{"formula": "MoWCo6", "sg": "Cmmm", "xc": "PBEsol", "energy of mixing from MoCo3 and WCo3 in the I4/mmm structure [meV/atom]": -0.046, "Poisson's ratio (Hill average)": 0.285, "longitudinal speed of sound in a polycrystal [km/s]": 6.366, "transverse speed of sound in a polycrystal [km/s]": 3.490, "elastic Debye temperature [K]": 516.8}